the relaxation of a second structure type (r²SCAN) gives CdSnSb2 (space group No. 122) (type: NaFeO2) a volume change on transformation to the α-NaFeO2-type structure of -20.5 % and a DFT bandgap difference (α-NaFeO2 type minus original structure) of 0.00 eV.